Simulation summary

When tetragonal Lu5Y5Ni4Pt4Au2Sn2Bi4Sb4 (No. 82) is calculated with r²SCAN, the magnetic moment per formula unit is 0.00 μB.
When L12 USn3 is calculated with r²SCAN (remark: not the ground state; doubtful), the magnetic moment per formula unit is 2.48 μB.